Calculated properties

With DFT (PBEsol), we obtain for InCuTi$_2$ in I4/mmm, tetragonal a shear modulus G of 57 GPa and an E-modulus of 149 GPa.
Calculations on K$_2$NaV$_5$O$_{14}$·5H$_2$O in P$\bar{1}$, triclinic with r2SCAN meta-GGA yield a H 1s orbital occupancy per atom of 0.3 and a centre of gravity of the occupied H 1s states with respect to the top of the valence band of -6.21 eV.
Calculations on CdHg$_2$Te$_2$S in Cmc2$_1$, orthorhombic with r2SCAN+rVV10 yield a Bader volume averaged over Hg sites of 28.3 Å3, a Bader volume averaged over Cd sites of 22.8 Å3, a Bader volume averaged over Te sites of 39.7 Å3 and a Bader volume averaged over S sites of 28.6 Å3.
Calculations on Cu$_3$MgCa$_2$ in P6$_3$/mmc, hexagonal with r2SCAN meta-GGA yield an electric field gradient (EFG) V$_{zz}$ at calcium nuclei of 0.45 ×10²¹ V/m², an EFG asymmetry parameter η at the Ca site of 0.00, a magnitude of the Ca quadrupole coupling constant of 0.440 MHz, a highest ν$_{NQR}$(Ca) of 0.094 MHz, an electric field gradient (EFG) V$_{zz}$ at magnesium nuclei of -0.60 ×10²¹ V/m² and an EFG asymmetry parameter η at the Mg site of 0.00.
With r2SCAN meta-GGA, we obtain for AlAu$_4$AgSc$_2$ in R$\bar{3}$m, rhombohedral a reflectance at 450 nm of 38 %, a reflectance at 550 nm of 53 %, a reflectance at 633 nm of 71 % and a reflectance at 650 nm of 74 %.
With DFT (PBEsol), we obtain for Li2MgZrSe4 in P2/m a bulk modulus of 48 GPa.
Calculations on Au$_5$Mo in P$\bar{6}$2m, hexagonal (+1% biaxial strain in the (0001) plane) with r2SCAN meta-GGA yield a strain perpendicular to the (0001) plane of -0.965 %.
Calculations on C$_6$H$_8$KNO$_4$ in C2/c, monoclinic with r2SCAN+rVV10 yield a theoretical smallest direct gap of 3.27 eV.